Simulation summary

Within r2SCAN, monoclinic CaMg3Sn2 (No. 12) is found to have a colour CIELAB (L*) of 81, a colour CIELAB (a*) of 0.00, a colour CIELAB (b*) of -3 and a colour CIELAB (C*) of 3.
ErRu2Ge2 (I4/mmm) was studied in r2SCAN, where its colour CIELAB (L*) equals 72, its colour CIELAB (a*) equals 1, its colour CIELAB (b*) equals 3 and its colour CIELAB (C*) equals 4.
Within r2SCAN, tetragonal La2Pt3InSi4 (No. 115) is found to have a colour CIELAB (L*) of 73, a colour CIELAB (a*) of 0.00, a colour CIELAB (b*) of -2 and a colour CIELAB (C*) of 2.
Within r2SCAN, orthorhombic Y2PtCu (No. 31) is found to have a colour CIELAB (L*) of 75, a colour CIELAB (a*) of 5, a colour CIELAB (b*) of 6 and a colour CIELAB (C*) of 8.
hexagonal Zr4AuC2S (No. 187) was studied in r2SCAN, where its colour CIELAB (L*) equals 70, its colour CIELAB (a*) equals 4, its colour CIELAB (b*) equals 1 and its colour CIELAB (C*) equals 4.
rhombohedral Sc4Hf3NbN8 (No. 166) was studied in r2SCAN, where its colour CIELAB (L*) equals 84, its colour CIELAB (a*) equals -3, its colour CIELAB (b*) equals 69 and its colour CIELAB (C*) equals 69.
Within r2SCAN, cubic LaYPdAu (No. 216) is found to have a colour CIELAB (L*) of 69, a colour CIELAB (a*) of 0.00, a colour CIELAB (b*) of -7 and a colour CIELAB (C*) of 7.
orthorhombic Ca3Ni4Si4 (No. 71) was studied in r2SCAN, where its colour CIELAB (L*) equals 79, its colour CIELAB (a*) equals 2, its colour CIELAB (b*) equals 5 and its colour CIELAB (C*) equals 5.
Within r2SCAN, monoclinic PtAuZn6 (No. 12) is found to have a colour CIELAB (L*) of 87, a colour CIELAB (a*) of 1, a colour CIELAB (b*) of 9 and a colour CIELAB (C*) of 9.
Within r2SCAN+U, Ca2Fe2O7 (Fd-3m) is found to have a colour CIELAB (L*) of 69, a colour CIELAB (a*) of 4, a colour CIELAB (b*) of -2 and a colour CIELAB (C*) of 5.
tetragonal SrRhPd2B (No. 123) was studied in r2SCAN, where its colour CIELAB (L*) equals 81, its colour CIELAB (a*) equals -3, its colour CIELAB (b*) equals 6 and its colour CIELAB (C*) equals 6.
Within r2SCAN, trigonal Zr2Rh3Cu (No. 164) is found to have a colour CIELAB (L*) of 76, a colour CIELAB (a*) of -1, a colour CIELAB (b*) of 2 and a colour CIELAB (C*) of 2.
tetragonal Nb2Rh9Pd (No. 123) was studied in r2SCAN, where its colour CIELAB (L*) equals 86, its colour CIELAB (a*) equals -1, its colour CIELAB (b*) equals 3 and its colour CIELAB (C*) equals 3.
SrCa3Zn4 (P4/mmm) was studied in r2SCAN, where its colour CIELAB (L*) equals 80, its colour CIELAB (a*) equals -5, its colour CIELAB (b*) equals -1 and its colour CIELAB (C*) equals 5.
Within r2SCAN, cubic ScMgPdIn (No. 216) is found to have a colour CIELAB (L*) of 68, a colour CIELAB (a*) of 15, a colour CIELAB (b*) of 8 and a colour CIELAB (C*) of 17.
monoclinic Pd3Au2Sn2 (No. 12) was studied in r2SCAN, where its colour CIELAB (L*) equals 79, its colour CIELAB (a*) equals 3, its colour CIELAB (b*) equals 1 and its colour CIELAB (C*) equals 3.
Mg2Pd3Ag (P4/mmm) was studied in r2SCAN, where its colour CIELAB (L*) equals 82, its colour CIELAB (a*) equals 3, its colour CIELAB (b*) equals 5 and its colour CIELAB (C*) equals 5.
orthorhombic MoIr5 (No. 65) was studied in r2SCAN, where its colour CIELAB (L*) equals 87, its colour CIELAB (a*) equals 0.00, its colour CIELAB (b*) equals 2 and its colour CIELAB (C*) equals 2.
Pt3Tl2 (P63/mmc) was studied in r2SCAN, where its colour CIELAB (L*) equals 84, its colour CIELAB (a*) equals -3, its colour CIELAB (b*) equals 4 and its colour CIELAB (C*) equals 5.
Within r2SCAN, AuSn (P21/m) is found to have a colour CIELAB (L*) of 91, a colour CIELAB (a*) of 0.00, a colour CIELAB (b*) of 3 and a colour CIELAB (C*) of 3.
tetragonal Mg2Rh5ZnB2 (No. 127) was studied in r2SCAN, where its colour CIELAB (L*) equals 76, its colour CIELAB (a*) equals -1, its colour CIELAB (b*) equals 3 and its colour CIELAB (C*) equals 3.
Within r2SCAN, hexagonal Ti6ZnBi (No. 187) is found to have a colour CIELAB (L*) of 78, a colour CIELAB (a*) of -1, a colour CIELAB (b*) of 6 and a colour CIELAB (C*) of 6.
Within r2SCAN, Ni9GaAl2 (P4/mmm) is found to have a colour CIELAB (L*) of 85, a colour CIELAB (a*) of -2, a colour CIELAB (b*) of 4 and a colour CIELAB (C*) of 5.
Within r2SCAN, orthorhombic Ta6NbW5 (No. 71) is found to have a colour CIELAB (L*) of 75, a colour CIELAB (a*) of 4, a colour CIELAB (b*) of 0.00 and a colour CIELAB (C*) of 4.
Within r2SCAN+rVV10, LaSnSb2 (C2221) is found to have a colour CIELAB (L*) of 79, a colour CIELAB (a*) of -1, a colour CIELAB (b*) of 2 and a colour CIELAB (C*) of 2.
tetragonal La2MgRh4Bi3 (No. 115) was studied in r2SCAN, where its colour CIELAB (L*) equals 76, its colour CIELAB (a*) equals 0.00, its colour CIELAB (b*) equals 2 and its colour CIELAB (C*) equals 2.
cubic MnS2 (No. 227) was studied in r2SCAN, where its colour CIELAB (L*) equals 72, its colour CIELAB (a*) equals 0.00, its colour CIELAB (b*) equals 6 and its colour CIELAB (C*) equals 6.
Within r2SCAN, hexagonal Y3Mg3RhCu2 (No. 189) is found to have a colour CIELAB (L*) of 80, a colour CIELAB (a*) of 4, a colour CIELAB (b*) of 9 and a colour CIELAB (C*) of 10.
Within r2SCAN, orthorhombic LaHfRh2 (No. 63) is found to have a colour CIELAB (L*) of 75, a colour CIELAB (a*) of 3, a colour CIELAB (b*) of 5 and a colour CIELAB (C*) of 6.
orthorhombic Zr3Cu2Zn9 (No. 71) was studied in r2SCAN, where its colour CIELAB (L*) equals 77, its colour CIELAB (a*) equals 0.00, its colour CIELAB (b*) equals 4 and its colour CIELAB (C*) equals 4.
YRh2Pd3 (Cmmm) was studied in r2SCAN, where its colour CIELAB (L*) equals 84, its colour CIELAB (a*) equals 1, its colour CIELAB (b*) equals 3 and its colour CIELAB (C*) equals 3.
Within r2SCAN, tetragonal Y2Ni4AlGe3 (No. 115) is found to have a colour CIELAB (L*) of 73, a colour CIELAB (a*) of 2, a colour CIELAB (b*) of 4 and a colour CIELAB (C*) of 5.